Computed values

compound & symmetry & functional & result \\
\hline
Ti$_{3}$Co$_{2}$Ga$_{3}$ & P$\bar{6}$2m & r²SCAN+rVV10 & volume of the unit cell (8 atoms) 112.2 Å³ \\
Ra$_{2}$BaWO$_{6}$ & I4/m & r2SCAN meta-GGA & cell volume V (Z = 2) 349.8 Å³; volume per atom 17.49 Å³ \\
Nb$_{5}$W & C2/m & DFT (PBEsol) & unit cell volume 205.5 Å³; number of formula units Z 2; volume per atom 17.13 Å³ \\
DyFe6GaGe5 & P-6m2 & r2SCAN meta-GGA & volume of the conventional unit cell 185.6 Å³; number of formula units Z 1 \\
AcSBr & Pca2$_{1}$ & r²SCAN+rVV10 & cell volume V 386.3 Å³; number of formula units Z 4 \\
SrTeO$_{4}$ & P2/c & PET-OMat-S+D3(BJ) (machine-learned potential) & unit-cell volume (Z = 2) 177.1 Å³ \\
2H β-GaSe & - & r²SCAN+D3(BJ)-ATM & volume of the conventional unit cell 198.2 Å³; number of atoms in the cell 8; volume per atom 24.77 Å³ \\
NaPbP & P63mc & r²SCAN+rVV10 & cell volume V 159.1 Å³; number of formula units Z 2 \\